Formula & Space group & System & Functional & Result \\
\hline
La$_{6}$Te$_{3}$SeS$_{2}$ & C2/m & - & r2SCAN+rVV10 & convex hull distance ΔE$_{hull}$ 3 meV per atom; cohesive energy 5.60 eV atom⁻¹; density of states at the Fermi level 0.34 per eV per atom; unrenormalized Sommerfeld coefficient γ$_{0}$ 9.6 mJ/(mol K²); ρ$_{calc}$ 6.30 g/cc; DFT+SOC formation energy -2.116 eV atom⁻¹ \\
PtGeS$_{4}$ & C2/m & - & r2SCAN+rVV10 & C$_{v}$(50 K) 21.0 J/(mol K); C$_{v}$(100 K) 61.8 J/(mol K); C$_{v}$(200 K) 113.4 J/(mol K); C$_{v}$(298 K) 131.4 J/(mol K); C$_{v}$(600 K) 144.6 J/(mol K); C$_{v}$(1000 K) 147.6 J/(mol K) \\
Cr$_{2}$MoVN$_{4}$ & P3m1 & ordered P3m1 structure with 9% unlike-atom pairs & PBEsol+DMFT & Sommerfeld parameter γ 15.352 mJ/(mol K²) \\
actinium (Ac) & Fm-3m & - & DFT-r2SCAN & C$_{v}$(50 K) 21.5 J/(mol K); C$_{v}$(100 K) 24.0 J/(mol K); C$_{v}$(200 K) 24.7 J/(mol K); C$_{v}$(298 K) 24.8 J/(mol K); C$_{v}$(600 K) 24.9 J/(mol K); C$_{v}$(1000 K) 24.9 J/(mol K) \\
ScNi$_{2}$Ir & P4/mmm & - & DFT-r2SCAN & convex hull distance ΔE$_{hull}$ 84 meV per atom; cohesive energy 5.59 eV atom⁻¹; density of states at the Fermi level 0.72 per eV per atom; unrenormalized Sommerfeld coefficient γ$_{0}$ 6.76 mJ/(mol K²); ρ$_{calc}$ 10.98 g/cc; DFT+SOC formation energy -0.471 eV atom⁻¹ \\
CaPd4Ag & F-43m & - & DFT-r2SCAN & convex hull distance ΔE$_{hull}$ 16 meV per atom; cohesive energy 3.95 eV atom⁻¹; density of states at the Fermi level 0.59 per eV per atom; unrenormalized Sommerfeld coefficient γ$_{0}$ 8.40 mJ/(mol K²); ρ$_{calc}$ 9.01 g/cc \\
La4PdSe3 & P2/c & - & r2SCAN+rVV10 & convex hull distance ΔE$_{hull}$ 45 meV per atom; cohesive energy 5.55 eV atom⁻¹; density of states at the Fermi level 0.52 per eV per atom; unrenormalized Sommerfeld coefficient γ$_{0}$ 9.84 mJ/(mol K²); ρ$_{calc}$ 6.61 g/cc \\
ZrTi$_{2}$NiPd$_{3}$As$_{4}$ & Pm & - & DFT-r2SCAN & convex hull distance ΔE$_{hull}$ 13 meV per atom; cohesive energy 4.76 eV atom⁻¹; density of states at the Fermi level 0.14 per eV per atom; unrenormalized Sommerfeld coefficient γ$_{0}$ 3.5 mJ/(mol K²); ρ$_{calc}$ 7.84 g/cc \\